Simulation summary

According to r2SCAN+rVV10, CrV3S8 (P-6m2) has an avg. Bader charge (Cr) of 1.25 e, an avg. Bader charge (V) of 1.50 e and an avg. Bader charge (S) of -0.72 e.
At the r²SCAN level, In₂RuO₆ (Pbcn) shows a cell volume per atom of 12.0 Å³ per atom.
At the r²SCAN level, Mo25Ge2Si8 (C2/c) (no spin) shows a cell volume per atom of 14.6 Å³ per atom.
According to r²SCAN, NaZn(SO4)F (C2/c) has a m* of holes at 5° from the normal to (001) of 2.4 mₑ, a b-axis hole effective mass of 4.3 mₑ and a hole effective mass at 5 degrees from the crystallographic a direction of 6.8 mₑ.